LiSrAlF6 (space group P-31c) / DFT (r2SCAN) / volume of the conventional unit cell (Z = 2): 228.2 Å³ / volume per atom: 12.68 Å³
LaBiO₂I₂ (space group P4mm, #99) / SCAN / volume of the conventional unit cell: 157.0 Å³ / number of atoms in the cell: 6
TbIr₂B₂ (space group Fddd, #70) / DFT (PBEsol) / unit-cell volume: 575.3 Å³ / number of atoms in the cell: 40 / volume per atom: 14.38 Å³
CsKAg₂ZrS₄ (space group P2, #3) / DFT (PBEsol) / cell volume V: 242.0 Å³ / number of atoms in the cell: 9
ScIr₂Cd (space group Fm3̄m, #225) / hybrid DFT (HSE06) / conventional cell volume: 264.7 Å³ / number of atoms in the cell: 16
AlInO₃ (space group R3c, #161) / DFT (LDA) / unit cell volume (hexagonal axes, 30 atoms): 297.1 Å³
BaCaFe4O7 (space group Cc) / PBE+U / unit cell volume: 756.1 Å³ / number of atoms in the cell: 52
LaYAg₂ (space group Amm2, #38) / DFT (r2SCAN) / cell volume (Z = 2): 213.7 Å³
Hf₂Rh (space group I4/mcm, #140) / DFT (PBEsol) / volume of the unit cell (Z = 4): 226.8 Å³
BeSiTe₃ (space group Pcca, #54) / r2SCAN+rVV10 / cell volume (20 atoms): 600.8 Å³ / volume per atom: 30.04 Å³
CdHg₃Sn₂Si₂P₈ (space group C2, #5) / DFT (PBEsol) / cell volume (32 atoms): 738.8 Å³
LiGeSi₃As₄ (space group P2/m, #10) / r2SCAN+rVV10 / unit cell volume (18 atoms): 411.3 Å³
SrTi₃O₇ (space group P2₁/m, #11) / hybrid DFT (HSE06) / cell volume V (Z = 2): 266.9 Å³ / volume per atom: 12.13 Å³
AgC2O2 (space group P21/c) / r2SCAN+rVV10 / unit cell volume (20 atoms): 236.0 Å³
C40 TaSi2 (space group P6422) / DFT (r2SCAN) / unit cell volume: 129.7 Å³ / number of atoms in the cell: 9
Nb2Mo3 (space group I4/mmm) / DFT (PBEsol) / volume of the conventional unit cell (10 atoms): 160.7 Å³